Simulation summary

1. Sb2S3 (R-3m): rev-vdW-DF2 unit cell volume (hexagonal axes) 366.3 Å³, number of atoms in the cell 15, volume per atom 24.42 Å³
2. Rb2PtS2 (Immm): GGA-PBE unit cell volume (Z = 2) 272.5 Å³
3. Co2Rh (Pnma): r²SCAN unit cell volume (12 atoms) 143.5 Å³
4. Nb2Mo3 (Fmmm): GGA-PBEsol (remark: doubtful: it relaxed to a cell whose proportions differ from the given one's by over 8%) unit cell volume (Z = 4) 322.1 Å³
5. Zr2PdPtCu2In2 (P-4m2): r²SCAN unit cell volume (8 atoms) 137.4 Å³, volume per atom 17.18 Å³
6. CaZrSiF2 (P3m1): r²SCAN unit cell volume 86.60 Å³, number of formula units Z 1, volume per atom 17.32 Å³
7. Pb3SnS2Se2 (Pmm2): GGA-PBEsol unit cell volume 212.4 Å³, number of atoms in the cell 8
8. AcScTeO6 (P312): HSE unit cell volume (Z = 1) 132.0 Å³
9. Ta2Mn2SiP (Pmc21): r2SCAN+rVV10 unit cell volume (12 atoms) 161.6 Å³
10. PbSnHf2O6 (P4/mmm): MACE-MPA-0 (machine-learned potential) unit cell volume (10 atoms) 143.0 Å³, volume per atom 14.30 Å³
11. Zn2InNO2 (Cmc21): HSE unit cell volume 314.8 Å³, number of atoms in the cell 24
12. NiPt6Al (Fmmm): r²SCAN unit cell volume 466.6 Å³, number of atoms in the cell 32
13. Zr4Pt2CN (P-3m1): GGA-PBEsol unit cell volume (8 atoms) 125.0 Å³, volume per atom 15.63 Å³
14. GaAlNAs (P3m1): GGA-PBE unit cell volume (4 atoms) 68.67 Å³
15. ErFe3(BO3)4 (R32): r2SCAN+U unit cell volume (hexagonal axes) 594.6 Å³, number of formula units Z 3, volume per atom 9.910 Å³
16. Ti4RuIrSi4 (C2/m): HSE unit cell volume 290.7 Å³, number of formula units Z 2
17. Ni3Cr4O9 (C2/c): r²SCAN unit cell volume 615.0 Å³, number of formula units Z 4
18. CsLiSO4 (Pnma): revPBE+D3 unit cell volume (28 atoms) 467.6 Å³, volume per atom 16.70 Å³
19. KSrSCl (R3m): PET-OMat-S (machine-learned potential) unit cell volume (hexagonal axes, 12 atoms) 369.9 Å³, volume per atom 30.83 Å³
20. Hf2FeAl (P4/mmm): DFT-LDA unit cell volume (4 atoms) 65.20 Å³, volume per atom 16.30 Å³
21. Zr2FeAl3 (R-3m): r²SCAN unit cell volume (hexagonal axes) 305.6 Å³, number of atoms in the cell 18
22. BaNiBr6 (R-3m): DFT-LDA unit cell volume (hexagonal axes) 621.4 Å³, number of formula units Z 3
23. KV2H5 (C2/m): r²SCAN unit cell volume (Z = 2) 200.2 Å³, volume per atom 12.51 Å³
24. Ba3SrIr2O8 (Amm2): GGA-PBEsol unit cell volume 411.3 Å³, number of formula units Z 2
25. Hf4RhZn (P4/mmm): GGA-PBEsol unit cell volume 111.6 Å³, number of atoms in the cell 6
26. Ba2AlH7 (C2/c): r2SCAN+rVV10 unit cell volume 1105 Å³, number of formula units Z 8
27. Pt4SiGe3 (Pm): optB88-vdW unit cell volume (8 atoms) 135.2 Å³
28. LiBiTi2O6 (R3): MACE-MPA-0 (machine-learned potential) unit cell volume (hexagonal axes) 353.4 Å³, number of atoms in the cell 30, volume per atom 11.78 Å³
29. Au2CrO2 (P-3m1): GGA-PBEsol unit cell volume 63.94 Å³, number of formula units Z 1
30. LiAsSe2 (Cc): PBE+D3 unit cell volume (16 atoms) 342.2 Å³
31. Cd3HgS4 (P-43m): Stillinger-Weber (force field) unit cell volume (8 atoms) 199.3 Å³
32. B1 RbCl: r²SCAN unit cell volume 289.3 Å³, number of formula units Z 4